Simulation summary

Crystal	Symmetry	System	Functional	Largest site-to-site difference in EB(O 1s) in r2SCAN+U [eV]
Cu3Mo2O9	P-1	element: O	r2SCAN+U, with a core hole	0.78